DFT results

[r2SCAN] tetragonal intermetallic NiIr2Cu (space group P4mm): mean Bader basin volume (Ni) = 10.6 Å³, mean Bader basin volume (Ir) = 14.8 Å³, mean Bader basin volume (Cu) = 10.7 Å³
[r²SCAN+rVV10] Ba2SrPt (space group Cmmm): mean Bader basin volume (Ba) = 46.6 Å³, mean Bader basin volume (Sr) = 50.5 Å³, mean Bader basin volume (Pt) = 50.0 Å³
[r2SCAN] tetragonal intermetallic Y3Rh2 (space group P4/mbm): mean Bader basin volume (Y) = 18.1 Å³, mean Bader basin volume (Rh) = 29.9 Å³
[r2SCAN] monoclinic intermetallic PdPtZn (space group Pm): mean Bader basin volume (Pd) = 15.3 Å³, mean Bader basin volume (Pt) = 17.4 Å³, mean Bader basin volume (Zn) = 10.6 Å³